Computed values

We ran r2SCAN on calcium pyrotantalate (space group C2/m) and found that its d_NN(Ta–O) is 1.84 Å and its d_NN(Ca–O) is 2.27 Å. When Pd4B (space group I41/amd) is calculated with r2SCAN, the d_NN(Pd–B) is 2.02 Å. We ran r2SCAN on W4Mo3 (space group C2/m) and found that its smallest molybdenum–molybdenum separation d_min is 2.73 Å and its d_NN(W–Mo) is 2.73 Å. When C10H13ClN3O3P (space group P-1) is calculated with r²SCAN+rVV10, the d_NN(C–Cl) is 1.73 Å. We ran r²SCAN+rVV10 on ZrGaBr7 (space group Pc) and found that its d_NN(Ga–Br) is 2.27 Å and its d_NN(Zr–Br) is 2.48 Å. We ran r2SCAN on Co3FeZr2 (space group P6_3/mmc) and found that its d_NN(Fe–Co) is 2.44 Å and its d_NN(Zr–Co) is 2.79 Å. We ran r2SCAN on SrRhPdGa2 (space group I-4m2) and found that its d_NN(Pd–Ga) is 2.48 Å, its d_NN(Rh–Ga) is 2.48 Å and its d_NN(Sr–Ga) is 3.32 Å. We ran r²SCAN+rVV10 on Cu3Tl2Br8 (space group C2/m) and found that its d_NN(Cu–Br) is 2.36 Å and its d_NN(Tl–Br) is 2.98 Å.